DFT results

CaLaAsSe (R3m) by r2SCAN → volume of the unit cell (hexagonal axes, 12 atoms) 340.6 Å³
CaCd3O4 (Pm-3m) by MACE-MPA-0 (machine-learned potential) → volume of the unit cell 109.5 Å³, number of formula units Z 1, volume per atom 13.69 Å³
Ba6Zn6Ge3Sn2Si (P-62m) by PET-MAD-S 1.6 (machine-learned potential) → volume of the unit cell (Z = 1) 516.1 Å³, volume per atom 28.67 Å³
ordered InGaSn0.5Ge0.5Te3 (Amm2) by HSE06 → volume of the unit cell (24 atoms) 687.4 Å³, volume per atom 28.64 Å³
InGaB2N4 (P-42m) by PBE → volume of the unit cell 75.23 Å³, number of formula units Z 1
LaPdCuZn (R3m) by HISS → volume of the unit cell (hexagonal axes) 246.1 Å³, number of atoms in the cell 12
Sc3Mg2Zr2 (Cmmm) by r2SCAN → volume of the unit cell 333.2 Å³, number of formula units Z 2
hexagonal GeO2 by PBEsol → volume of the unit cell 122.6 Å³, number of formula units Z 3, volume per atom 13.62 Å³
Ba4Ra2As3I3 (P-1) by r2SCAN → volume of the unit cell (12 atoms) 522.9 Å³
Ta4WVC6 (P3m1) by PET-MAD-S 1.6 (machine-learned potential) → volume of the unit cell 127.4 Å³, number of atoms in the cell 12, volume per atom 10.62 Å³
Hf6Sn2B (P-62m) by r2SCAN → volume of the unit cell 178.6 Å³, number of atoms in the cell 9, volume per atom 19.84 Å³
CoNiZrSi2 (F222) by HSE06 → volume of the unit cell 796.7 Å³, number of formula units Z 12
AlGeTe (R-3m) by r2SCAN+D3(BJ) → volume of the unit cell (hexagonal axes, 18 atoms) 504.4 Å³, volume per atom 28.02 Å³
LiBe2AlO4 (I-4) by r2SCAN → volume of the unit cell (Z = 2) 130.4 Å³
CuInO2 (P4mm) by PBEsol → volume of the unit cell 48.22 Å³, number of formula units Z 1
Sn2GeSi3C6 (P-62m) by LDA → volume of the unit cell 188.1 Å³, number of formula units Z 1
TaMnNi2 (I4/mmm) by r2SCAN-L → volume of the unit cell 101.6 Å³, number of formula units Z 2, volume per atom 12.70 Å³
Y4PtS2 (Cmcm) by r2SCAN+rVV10 → volume of the unit cell (Z = 4) 660.2 Å³, volume per atom 23.58 Å³
Zr2InAl (P4/mmm) by PBEsol → volume of the unit cell 80.15 Å³, number of formula units Z 1
LaCoSi2 (Cmcm) by PBEsol → volume of the unit cell (Z = 4) 278.4 Å³, volume per atom 17.40 Å³
ordered Ga0.5Al0.5P (P-4m2) by MACE-MPA-0 (machine-learned potential) → volume of the unit cell (4 atoms) 83.28 Å³, volume per atom 20.82 Å³
LaCuTa2O7 (I-4m2) by r2SCAN → volume of the unit cell (Z = 2) 291.1 Å³, volume per atom 13.23 Å³
Tl2TiWO6 (R3m) by HSE06 → volume of the unit cell (hexagonal axes, Z = 3) 407.1 Å³
NaNi2In2 (P-1) by PBEsol → volume of the unit cell 97.40 Å³, number of atoms in the cell 5, volume per atom 19.48 Å³